Computed values

* RbKNi4Co2O12 (space group C2/m, monoclinic), temperature: 300, mass of: K, mass: 85.5: Boltzmann equation in r²SCAN+U, with K's mass set to 85.5 fraction of κL due to wave-like tunneling at 300 K from the r2SCAN+U Boltzmann transport equation with one element's atomic mass altered 1.42 %, relative contribution of four-phonon processes to the scattering of heat-carrying modes at 300 K, from the r²SCAN+U Boltzmann transport equation with the atomic mass of one element modified 6.6 %, mean free path Λ50 at which the normalised cumulative κ_lat reaches 0.5 (r²SCAN+U BTE, one element's mass modified, T = 300 K) 49.9 nm, r²SCAN+U phonon BTE thermal conductivity in the a direction at 300 K with a modified mass for one atomic species 68.45 W/(m·K), lattice thermal conductivity along the b axis at 300 K (BTE, r2SCAN+U) with the atomic mass of one element modified 59.69 W/(m·K), r²SCAN+U Boltzmann transport lattice thermal conductivity κ_lat along c at 300 K with one element assigned a different mass 5.76 W/(m·K)